Computed values

YAlTe2 (Pm) by r²SCAN+rVV10 → vibrational free energy at 50 K 25 meV per atom, vibrational free energy at 100 K 20 meV per atom, vibrational free energy at 200 K -3 meV per atom, vibrational free energy at 298 K -37 meV per atom, vibrational free energy at 600 K -186 meV per atom, vibrational free energy at 1000 K -442 meV per atom
NiPdSi (P-62m), valence-band holes by r²SCAN + spin-orbit coupling (remark: The undoped crystal's own electrons and holes change the coefficient by 10 μV/K or more up to 10²¹ per cm³ at 300 K, up to 10²¹ at 600 K and up to 10²¹ at 900 K, and the second set's often at heavier doping and lower temperature too. Those values hang on the overlap, and on giving electrons and holes the same relaxation time) → Seebeck coefficient (1e+18 cm⁻³ doping, 300 K) 10 μV K⁻¹, Seebeck coefficient (1e+19 cm⁻³ doping, 300 K) 10 μV K⁻¹, Seebeck coefficient (1e+20 cm⁻³ doping, 300 K) 10 μV K⁻¹, Seebeck coefficient (1e+21 cm⁻³ doping, 300 K) 9 μV K⁻¹
Au3Cu (Pm-3m), +2% biaxial strain in the (110) plane, other dimensions held by LDA → strain energy per atom 13.43 meV per atom, direction-averaged in-plane stress σ_ip (positive for tension) 7.032 GPa
FrOs2O6 (Fd-3m) by r2SCAN → √⟨u²⟩ per Cartesian component for Fr at 0 K 0.041 angstrom, √⟨u²⟩ per Cartesian component for Os at 0 K 0.025 angstrom, √⟨u²⟩ per Cartesian component for O at 0 K 0.057 angstrom
C13H12O2 (P-1) by HSE06 → theoretical E_gap 2.61 eV
In3Ga2Sb5 (C2/m) by r2SCAN → formation enthalpy 0.01 eV per atom
2H-NbS2 by PBEsol+DMFT → maximum long-time d-shell magnetic moment in the paramagnetic phase 0.244 μ_B, max. instantaneous d moment 1.689 μ_B, quasiparticle mass enhancement 1.177
Ag2CuSbS4 (I-42m) by r2SCAN → Ag-4d N(E_F) per eV per Ag atom 0.002, Cu-3d N(E_F) per eV per Cu atom 0.006, Sb-5s N(E_F) per eV per Sb atom 0.00, Sb-5p N(E_F) per eV per Sb atom 0.00, S-3p N(E_F) per eV per S atom 0.004
CsVBr3 (P6_3/mmc) by r²SCAN+U+rVV10 → average vibrational frequency of the cesium atoms 51 cm⁻¹, average vibrational frequency of the vanadium atoms 198 cm⁻¹, average vibrational frequency of the bromine atoms 107 cm⁻¹
K2AuI (P2_1/m) by HSE06 → theoretical E_gap 1.46 eV
Al2GeSb2 (Imm2) by r²SCAN+rVV10 → theoretical minimum direct band gap 0.85 eV
Fe5Co2Pd (R3m) by HISS → density of states within about 0.2 eV of the Fermi energy 0.308 states/eV per atom, spin polarisation near the Fermi level -34.21 %, largest single-site spin moment (m_max) 3.338 μ_B
Sc5Co4Pt (P4/mmm) by r2SCAN → ε_2^inter(3 eV) 16, ε_2^inter(5 eV) 10
BaSrFe4O8 (P-31m) by r²SCAN+U → modulus of rigidity (G) 35 GPa, modulus of elasticity 93 GPa
AlInP2(001) [zincblende (100)]/YN(100) heterostructure by r²SCAN+rVV10 with HSE06 band edges → valence-band edge of AlInP2 above that of YN 0.44 eV, conduction-band edge of AlInP2 above that of YN 1.56 eV
RbCsMgBr4 (I4mm) by PBEsol (remark: doubtful) → hole effective mass (harmonic mean over directions) 2.123 mₑ